At the AM05 level, orthorhombic Y2FeC [#71] (antiferromagnetic order between adjacent (001) planes) shows a density of states within about 0.4 eV of the Fermi level of 0.873 states/eV per atom, a largest spin moment on one atom of 0.643 μB and an energy relative to the ferromagnetic start of 2.36 meV per Fe atom.
At the r²SCAN+SOC level, NiAs-type SnCu [P63/mmc] shows a density of states within about 0.4 eV of the Fermi level of 0.287 states/eV per atom.
At the DFT (PBEsol) level, molybdenum on the manganese site (Mo_Mn) in tetragonal LaMn2GeSi [#107] (1 out of 10) shows a density of states within about 0.4 eV of the Fermi level of 0.689 states/eV per atom, a spin polarisation near the Fermi level of -14.51 %, a net spin moment of the cell of 16.5 μB and a largest spin moment on one atom of 2.048 μB.
At the WC level, rhombohedral Co2AgCu [#166] (↑↑↓↓) shows a density of states within about 0.4 eV of the Fermi level of 1.420 states/eV per atom and a largest spin moment on one atom of 1.484 μB.